First-principles data

LiVPO4 (Cmcm), at 300 K by r2SCAN+U -> third- to second-order force ratio F3/F2 in percent at classical thermal displacements 15, percentage contribution of four-phonon processes to the scattering of heat-carrying phonons 7, coherence contribution to lattice thermal conductivity in percent 3